Compound	Space group	System	Functional	Remark	Result
Ba3C3N3Ni	P63/m	-	DFT-r2SCAN	-	mean Bader atomic volume of barium 30.6 Å3; mean Bader atomic volume of nickel 21.1 Å3; mean Bader atomic volume of carbon 12.0 Å3; mean Bader atomic volume of nitrogen 19.9 Å3
Y3GeN2	P63/mmc	-	DFT-r2SCAN	-	Re(ε) at 633 nm -2.6; Im(ε) at 633 nm 12
LaInS2	R-3m	-	DFT-HSE06	-	lowest zone-centre optic mode frequency (negative when imaginary) 39.39 cm-1
Al2Cr3Ge4(311) surface	Pmmn	-	DFT-r2SCAN	-	workfunction 4.3 eV
beta-silicon nitride	-	phosphorus–magnesium defect pair (P_Si–Mg_Si)	DFT-HSE06	-	metastable ε(-1/-2) − E_v 5.68 eV; metastable E_c − ε(-1/-2) 0.10 eV; metastable ε(-2/-3) − E_v 4.25 eV; metastable E_c − ε(-2/-3) 1.53 eV
KO2Sc	R-3m	hydrogen interstitial defect (H_i)	r2SCAN with HSE06 band edges	-	ε(+1/-1) − E_v 3.77 eV; E_c − ε(+1/-1) 1.59 eV
DyEr2Li3S6	C2/m	-	DFT-r2SCAN	-	effective mass of holes along c* 0.45 mₑ; a-axis hole effective mass 2.1 mₑ; hole effective mass along b 2.2 mₑ
CoSn2(101) [I4/mcm]/MgCN2(01-12) [R-3m] interface	-	-	r2SCAN+rVV10	this method failed a lab check: work of separation	ideal work of separation 0.36 J/m2
Ir2P2Sr	P3221	-	DFT-r2SCAN	-	shear modulus μ 59 GPa; Young modulus 155 GPa
K6Pb2O5	P-1	-	DFT-r2SCAN	-	bulk elastic modulus 26 GPa
NiSb2Y5	Pnma	-	r2SCAN+rVV10	-	absolute value of the nuclear quadrupole coupling constant of antimony 75.1 MHz; highest NQR transition frequency for Sb 20.6 MHz
Cl6InSr2Tl	R3	-	DFT-r2SCAN	-	mean high-frequency relative permittivity 2.995; zero-frequency electronic refractive index (directional average) 1.731; birefringence Δn (n_e − n_o) -0.019
Ca3Ga4Mg7	C2/m	-	DFT-r2SCAN	-	bulk elastic modulus 43 GPa
MnZr8	I4/mmm	-	DFT-r2SCAN	-	R at λ = 450 nm 54 %; R at λ = 550 nm 55 %; R at λ = 633 nm 59 %; R at λ = 650 nm 60 %
F6LiNiPd	P42nm	-	r2SCAN+U	-	effective mass of electrons in the (001) plane 7.6 mₑ; electron effective mass m_e* along the c direction 18 mₑ
C8H8Cl2CoN2S2	C2/c	-	r2SCAN+rVV10 and HSE06	-	band center of the strongest IR absorption 3345 cm-1; integrated molar absorption coefficient of the strongest IR band 1921 km/mol; sum of infrared (IR) band intensities 9306 km/mol; frequency of the highest polar LO mode 3489 cm-1